Simulation summary

r2SCAN predicts that Tl3Sc2VS6 (C2/m, no. 12) has a volume of 22.5 Å³/atom.